r2SCAN gives In migration by the interstitial mechanism in SiGe (ordered zinc-blende, charge +1) (remark: In r2SCAN the search met a form with two or more host atoms on other elements' sites, 1.3 eV under the path's top) a migration barrier (in all three dimensions) of 1.45 eV.